Simulation summary

orthorhombic SbAsOS2 (Cmc21) by HSE06+D3(BJ) => formation energy -0.5 eV/atom
orthorhombic Fe2Co3Si (Cmmm) by r2SCAN meta-GGA => states at the Fermi level per eV per atom of its element (Fe 3d) 0.37, states at the Fermi level per eV per atom of its element (Co 3d) 0.15, states at the Fermi level per eV per atom of its element (Si 3p) 0.17
cubic Sc4RhZn (F-43m) by r2SCAN meta-GGA => interband ε2 (0.5 eV) 78, interband ε2 (0.75 eV) 46, interband ε2 (1 eV) 37, interband ε2 (1.25 eV) 27, interband ε2 (1.5 eV) 24, interband ε2 (2 eV) 26
NiPd4Al5 (P4/mmm) by r2SCAN meta-GGA => unscreened plasma energy of free electrons 7.57 eV, least unscreened plasma energy over polarisations 7.12 eV, lowest plasmon 18.16 eV, plasmonic quality −ε1/ε2 at 633 nm 1.6, sunlight absorbed by an opaque piece 29 %, daylight through a 10 nm film 64 %
rhombohedral Cs2Co3CrF12 (R-3m) by r²SCAN+U => site moments (Co) 2.84 μB, site moments (Cr) -2.39 μB
Ti3C2 MXene (P63/mmc) by r2SCAN meta-GGA => resistivity times mean free path along worst axis 43.6 ×10⁻¹⁶ Ω m²
hexagonal Ba2Pd12Si7 (P-6) by r2SCAN meta-GGA => absorption of a small sphere in water (400 to 700 nm) 20 μm²/μm³, absorption of a small sphere in water (700 to 1350 nm) 4.9 μm²/μm³
tetragonal Y2Sc2Cu4O4TeSe3 (I4mm) by r2SCAN meta-GGA => volume 16 Å³/atom
foordite (SnNb2O6), valence-band holes by r²SCAN + SOC => Seebeck coefficient at 600 K (doping 1e+18 per cm³) 635 μV/K, Seebeck coefficient at 600 K (doping 1e+19 per cm³) 437 μV/K, Seebeck coefficient at 600 K (doping 1e+20 per cm³) 242 μV/K, Seebeck coefficient at 600 K (doping 1e+21 per cm³) 76 μV/K
orthorhombic YBiO3 (Pnma), Bi antisite on the Y site (Bi_{Y}) by r²SCAN with HSE06 band edges (remark: further charges may be stable) => zero phonon line (electron capture at charge +2) 3.18 eV, relaxation energy (electron capture at charge +2) 1.09 eV, mean phonon energy (electron capture at charge +2) 67 meV, lower bound on the Huang Rhys factor (electron capture at charge +2) 16.3, classical barrier to nonradiative capture (electron capture at charge +2) 1.01 eV, emission peak if radiative (electron capture at charge +2) 2.10 eV
orthorhombic PbReO4Cl (Pmn21) by r2SCAN meta-GGA => refractive indices for light polarised (along a) 2.063, refractive indices for light polarised (along b) 2.036, refractive indices for light polarised (along c) 1.976
monoclinic La3NiAg (C2/m) by r2SCAN meta-GGA => absorption of a small sphere in water (400 to 700 nm) 19 μm²/μm³, absorption of a small sphere in water (700 to 1350 nm) 4.9 μm²/μm³
PrCo2B2 (I4/mmm) by PBEsol+DMFT => largest lasting moment of a d shell in the paramagnet 0.053 μB, largest instantaneous moment of a d shell 1.412 μB, mass enhancement of the quasiparticles 1.152
triclinic C18H28CoF6O6 (P-1) by r²SCAN+rVV10 => site moments (Co) 2.57 μB
tetragonal BaGe2As2 (P42mc), N-for-As substitution (N_{As}), at the chemical potential limit most favorable to the defect by r²SCAN+rVV10 with HSE06 band edges => formation energy with Fermi level in mid gap 1.67 eV
MgRuTeO6 (P42nm) by r2SCAN meta-GGA => hole mass (in the ab plane) 9.4 m_e, hole mass (along c) 1.8 m_e
monoclinic Ag3AsO4 (C2/c), valence-band holes by HSE06 + SOC => highest power factor over relaxation time (300 K) 11 ×10¹⁰ W/(m K² s), highest power factor over relaxation time (600 K) 18 ×10¹⁰ W/(m K² s), highest power factor over relaxation time (900 K) 21 ×10¹⁰ W/(m K² s)
triclinic BaCuO2(O2) (P-1), (001) facet, terminated by O over BaO, from the bulk band edges by r2SCAN meta-GGA => surface electron affinity 3.8 eV
hexagonal Pt6Ge2Si (P-62m) by r2SCAN meta-GGA (remark: metallic, and in good metals electrons carry most of the heat) => bulk over shear modulus 5.00, longitudinal sound speed 3.97 km/s, transverse sound speed 1.58 km/s, mean sound speed 1.79 km/s, Debye temperature 215 K, minimum lattice thermal conductivity 0.65 W/(m K)
HfZrO4 (Pc), Ga on Hf's site next to Ga on Hf's site, an ordered alloy by HSE06 hybrid DFT (remark: the host may rearrange around Ga_Hf–Ga_Hf(0)) => net spin moment (charge 0) 0 μB
rhombohedral ScInF6 (R-3) by r2SCAN meta-GGA => electron density of states mass 0.71 m_e, effective density of conduction states at 300 K 1.5e+19 per cm³, distance to the next conduction band 0.91 eV, hole mass 8.7 m_e, hole density of states mass 16 m_e, effective density of valence states at 300 K 1.6e+21 per cm³
trigonal GaWCN (P3m1), cell parameters taken from AlWCN by DFT-LDA => calculated band gap 0.0 eV
KV(SO4)2 (R-3) by r²SCAN+U => energy above hull 0.0 meV/atom, density 2.97 g/cm³
trigonal WTiSi2C4 (P3m1) by LAK => density of states within about 0.4 eV of the Fermi level 0.266 states/eV per atom